BaCeRh2P2 (P-3m1); DFT (PBE); unit-cell volume 128.3 Å³; number of atoms in the cell 6; volume per atom 21.39 Å³
Ag3Ga (Pm-3m); optPBE-vdW; unit-cell volume 71.39 Å³; number of atoms in the cell 4; volume per atom 17.85 Å³